Calculated properties

Q: What does r2SCANh give for In7La24SbO48 (Cm, #8)?
A: The volume of the conventional unit cell (160 atoms) is 2638 Å³.

Q: What does DFT-PBEsol give for BeCd2SeTe2 (Imm2, #44)?
A: The volume of the conventional unit cell (Z = 2) is 333.6 Å³.

Task: estimate the vdW-DF-cx result for 1T-GeI2.
Answer: volume of the conventional unit cell (3 atoms) 104.5 Å³

Q: What does DFT-r2SCAN give for NiY2Si3 (Fmmm, #69)?
A: The volume of the conventional unit cell (Z = 8) is 886.1 Å³.

Q: What does DFT-HSE06 give for Ga3CuLa (Fmm2, #42)?
A: The volume of the conventional unit cell is 385.4 Å³ and the number of atoms in the cell is 20.

Q: What does SCAN+rVV10 give for Nb2TaZr (Fm-3m, #225)?
A: The volume of the conventional unit cell (Z = 4) is 298.4 Å³.

Q: What does DFT (LDA) give for B31 NiSi?
A: The volume of the conventional unit cell is 92.32 Å³, the number of atoms in the cell is 8 and the volume per atom is 11.54 Å³.

Task: estimate the PBEsol+SOC result for Ag (Fm-3m).
Answer: volume of the conventional unit cell (4 atoms) 66.40 Å³ and volume per atom 16.60 Å³

Task: estimate the PET-MAD-S 1.6 (machine-learned potential) result for AlB2-type VB2 (P6/mmm).
Answer: volume of the conventional unit cell 23.16 Å³ and number of formula units Z 1

Task: estimate the DFT-r2SCAN result for Cd3SeTe2 (P-3m1, #164).
Answer: volume of the conventional unit cell (6 atoms) 158.9 Å³

Task: estimate the DFT-PBE result for CuTiB (Cmcm, #63).
Answer: volume of the conventional unit cell (12 atoms) 131.9 Å³

Task: estimate the DFT-r2SCAN result for CsOH·2H2O (P4mm, #99).
Answer: volume of the conventional unit cell (9 atoms) 100.9 Å³ and volume per atom 11.21 Å³

Q: What does optPBE-vdW give for CoIrSc4 (P4/mmm, #123)?
A: The volume of the conventional unit cell (6 atoms) is 118.0 Å³ and the volume per atom is 19.67 Å³.

Q: What does DFT-r2SCAN give for MgCu2La2 (Immm, #71)?
A: The volume of the conventional unit cell (10 atoms) is 240.0 Å³.

Q: What does HISS give for AlHg7 (Fm-3m, #225)?
A: The volume of the conventional unit cell (Z = 4) is 746.9 Å³.

Q: What does DFT-PBEsol give for TlTeS (P1, #1)?
A: The volume of the conventional unit cell (6 atoms) is 172.3 Å³ and the volume per atom is 28.72 Å³.

Task: estimate the DFT-PBE result for Sn2In3CuAg2 (Pm, #6).
Answer: volume of the conventional unit cell (8 atoms) 187.6 Å³

Q: What does r2SCAN+rVV10 give for NaRbSO3 (P-3m1, #164)?
A: The volume of the conventional unit cell (12 atoms) is 183.7 Å³.

Task: estimate the DFT-PBEsol result for Al2InGa3As2N4 (P1).
Answer: volume of the conventional unit cell (12 atoms) 176.6 Å³

Q: What does r2SCAN+SOC give for Sn2Ni2ScLa (P-3m1, #164)?
A: The volume of the conventional unit cell (6 atoms) is 125.5 Å³ and the volume per atom is 20.92 Å³.

Task: estimate the DFT-PBEsol result for CdAs2 (I4122, #98).
Answer: volume of the conventional unit cell 296.0 Å³ and number of atoms in the cell 12

Task: estimate the DFT-PBEsol result for SnCu2Ag (P-6m2, #187).
Answer: volume of the conventional unit cell 69.35 Å³ and number of formula units Z 1

Q: What does PET-OMat-S (machine-learned potential) give for CoRhNiAl3 (P4mm)?
A: The volume of the conventional unit cell (Z = 1) is 74.56 Å³ and the volume per atom is 12.43 Å³.

Task: estimate the MACE-MPA-0 (machine-learned potential) result for Ni4SiGe (P-6m2, #187).
Answer: volume of the conventional unit cell 68.59 Å³, number of formula units Z 1 and volume per atom 11.43 Å³

Task: estimate the PBE+D3(BJ) result for NaZn2 (P6/mmm).
Answer: volume of the conventional unit cell (Z = 1) 53.50 Å³

Q: What does DFT-r2SCAN give for Ag2BaGe2 (Fmmm, #69)?
A: The volume of the conventional unit cell (20 atoms) is 459.8 Å³.

Q: What does r2SCAN+U give for CuSr2O2F2 (I4/mmm, #139)?
A: The volume of the conventional unit cell is 198.4 Å³ and the number of atoms in the cell is 14.

Q: What does DFT (LDA) give for AlRu3 (Fm-3m, #225)?
A: The volume of the conventional unit cell is 213.2 Å³ and the number of formula units Z is 4.

Q: What does DFT-r2SCAN give for GaCdLa (P63/mmc, #194)?
A: The volume of the conventional unit cell (6 atoms) is 154.3 Å³ and the volume per atom is 25.71 Å³.

Q: What does SevenNet-l3i5 (machine-learned potential) give for HfZr2TiS6O2 (C2)?
A: The volume of the conventional unit cell is 542.8 Å³, the number of formula units Z is 2 and the volume per atom is 22.62 Å³.

Task: estimate the DFT-PBE result for Al3Ho (Pm-3m, #221).
Answer: volume of the conventional unit cell 76.36 Å³ and number of atoms in the cell 4

Task: estimate the DFT-r2SCAN result for HfNiRhPd (Pmmm).
Answer: volume of the conventional unit cell 58.20 Å³ and number of formula units Z 1